DFT results

We ran PBEsol on Mg2TaIn [P4/mmm] and found that its unit cell volume (Z = 1) is 76.51 Å³.

When SrInSn$_{4}$ [C2/m, #12] is calculated with PBEsol, the unit cell volume (12 atoms) is 338.9 Å³.

We ran r2SCAN+rVV10 on CaEuSi$_{2}$P$_{4}$ [I$\bar{4}$, #82] and found that its unit cell volume (16 atoms) is 343.5 Å³.

We ran r2SCAN on spinel CuCo$_{2}$Se$_{4}$ and found that its unit cell volume (56 atoms) is 986.2 Å³.

When Zn$_{4}$H$_{2}$SCl$_{4}$ [Cmc2$_{1}$, #36] is calculated with r2SCAN, the unit cell volume (44 atoms) is 1037 Å³.

When Rb$_{2}$NbF$_{4}$ [I4/mmm, #139] is calculated with r2SCAN-L, the unit cell volume (14 atoms) is 256.6 Å³.

We ran r2SCAN on Sr$_{2}$Pd$_{6}$InSi [C2/m, #12] and found that its unit cell volume (20 atoms) is 430.6 Å³ and its volume per atom is 21.53 Å³.

When TaP [P$\bar{6}$m2, #187] is calculated with PBEsol, the unit cell volume (Z = 1) is 30.99 Å³.

When Ti$_{5}$Re$_{3}$ [P4/mmm, #123] is calculated with r2SCAN+SOC, the unit cell volume is 125.5 Å³, the number of formula units Z is 1 and the volume per atom is 15.69 Å³.

We ran r2SCAN on CaIrB [Pnma, #62] and found that its unit cell volume is 224.8 Å³ and its number of formula units Z is 4.

We ran r2SCAN on Be$_{2}$PdS$_{3}$ [P$\bar{4}$m2, #115] and found that its unit cell volume is 190.2 Å³, its number of atoms in the cell is 12 and its volume per atom is 15.85 Å³.

When Pb$_{5}$Ge$_{7}$ [P3, #143] is calculated with PBE, the unit cell volume is 376.8 Å³ and the number of formula units Z is 1.

We ran PBEsol on rock-salt NaBr [Fm-3m] and found that its unit cell volume is 209.0 Å³ and its number of formula units Z is 4.

We ran r2SCAN on Bi$_{3}$MgO$_{7}$ [Pnma, #62] and found that its unit cell volume (Z = 4) is 584.8 Å³.

When LiMn$_{3}$N [Pm$\bar{3}$m, #221] is calculated with r2SCAN, the unit cell volume is 62.60 Å³, the number of atoms in the cell is 5 and the volume per atom is 12.52 Å³.

When 4H-BaRhO$_{3}$ is calculated with r2SCAN, the unit cell volume is 275.6 Å³ and the number of formula units Z is 4.